Calculated properties

Crystal; Symmetry; Case; Functional; Remark; Result
LaAs₂P₃; P2₁/m, No. 11; for T = 600 K; r2SCAN; -; "frequency below which heat is carried in 100 nm grains (50%) 64 cm-1; frequency below which heat is carried in 100 nm grains (90%) 210 cm-1"
GaSiTe; R3̄m, No. 166; -; HSE06+SOC; -; "undoped Seebeck coefficient (a, 600 K) -542 μV/K; undoped Seebeck coefficient (a, 900 K) -418 μV/K; undoped Seebeck coefficient (c, 600 K) 447 μV/K; undoped Seebeck coefficient (c, 900 K) 377 μV/K"
Na5P3O10; C2/c; -; r2SCAN; without LO-TO splitting; highest zone-center phonon 1237 cm-1
KRaYB₂O₆; R3m, No. 160; -; r2SCAN; -; distance to the next valence band 0.51 eV
VKCl₃; P6₃/mmc, No. 194; -; r²SCAN+U+rVV10 shifted to the HSE06 gap; -; "refractive index at long wavelengths 1.75; electronic permittivity 3.05; refractive index at 589 nm 1.77; birefringence at long wavelengths 0.063; birefringence at 589 nm 0.073; Abbe number 39"
Cu₂BiLaO₂Se₂; P4mm, No. 99; substitutional F on the O site (F(O)), at the chemical potential limit most favorable to the defect; r²SCAN with HSE06 band edges; -; formation energy with Fermi level at valence band top (charge 0) 1.35 eV
B2NP; R3m; -0.75% biaxial strain in the (0001) plane; SevenNet-l3i5 (machine-learned potential); -; lowest optical phonon at the zone centre (negative if imaginary) 178.4 cm⁻¹
CuAgTl₂S₂; Ibam, No. 72; -; r²SCAN+rVV10; -; calculated band gap 0.47 eV
GeSi₂P₄; P4̄2m, No. 111; -; r2SCAN; -; "field gradient Vzz (P) -5.95 ×10²¹ V/m²; field gradient's asymmetry (P) 0.33"
C₅H₉N₂O₈Tm; C222₁, No. 20; -; r²SCAN+rVV10; without LO-TO splitting; highest zone-center phonon 3457 cm-1
ZrPd7; I4/mmm; -; r2SCAN; -; "mean Bader basin volume (Zr) 12.1 Å³; mean Bader basin volume (Pd) 16.0 Å³"
Bi₃AgS₆; P1̄, No. 2; under uniaxial strain of +0.8% in the [010] direction; r2SCAN; -; lowest optical phonon at the zone centre (negative if imaginary) 30.27 cm⁻¹
LaSiTe₃; P2₁/c, No. 14; -; r²SCAN+rVV10; -; calculated band gap 1.66 eV
amorphous Ba-doped TiO₂ (19 cation % Ba); -; -; r²SCAN with HSE06's shift; a learned potential made the glass; "calculated Tauc gap 4.29 eV; refractive index at 633 nm 2.211"
RhMn₂N; P6̄m2, No. 187; -; BLYP; -; "density of states within about 0.2 eV of the Fermi level 1.197 states/eV per atom; mean Fermi velocity 2.651 10⁵ m/s"
KPuO₅P; C2/c, No. 15; -; HSE06; -; calculated least direct gap 2.74 eV
InScSe₂; R3m, No. 160; substitutional N on the Se site (N(Se)), Wyckoff position 3a at (0, 0, 0.6), chemical potentials most favourable to the defect; r²SCAN+rVV10 with HSE06 band edges; -; formation energy with Fermi level in mid gap 0.70 eV
YScPd14; P4/mmm; -; r2SCAN; -; "plasma frequency 3.85 eV; rms Fermi velocity 3.33 ×10⁵ m/s; resistivity times mean free path 13.2 ×10⁻¹⁶ Ω m²; lowest plasma frequency 3.28 eV; highest plasma frequency 4.11 eV; resistivity times mean free path along best axis 12.1 ×10⁻¹⁶ Ω m²"
HfV6Ga6; Immm; neutral Hf-on-V antisite (site 2 of 2), 26-atom cell, from the pure elements; MS-B86bl; doubtful: it includes the strain energy of another functional's geometry; formation energy 0.86 eV
CaLaIr4; F-43m; -; r2SCAN; -; "states at Fermi level with spin-orbit coupling 0.95 per eV per atom; cohesive energy with spin-orbit coupling 5.91 eV/atom"
Y₅N; R3̄m, No. 166; -; r2SCAN; -; formation energy -0.58 eV/atom
BeS₂; P4̄2₁m, No. 113; -; HSE06; -; formation energy -0.67 eV/atom
ScSn₂/AlGaSb₂(001) Schottky contact; -; -; r2SCAN; -; interface energy -0.04 J/m²
cubic HfB₁₂(100)/hexagonal ZnO(101̄0) interface; -; -; r²SCAN+rVV10; -; "shortest distance across 1.48 Å; interface dipole -0.20 eV"